Computed values

Ca2IrPd3As4 (P-4m2, No. 115) by r2SCAN => Vzz(Ca) -0.38 ×10²¹ V/m², asymmetry parameter of the electric field gradient at Ca 0.10, absolute value of eQV_zz/h at the calcium nucleus 0.373 MHz, highest Ca NQR frequency 0.080 MHz
ordered Mg0.5Hg0.5Te (P-4m2, No. 115) by r²SCAN+rVV10, from the elastic constants => longitudinal sound velocity vl (polycrystalline average) 3.14 km/s, polycrystalline transverse sound velocity 1.49 km/s, elastic Debye temperature 152 K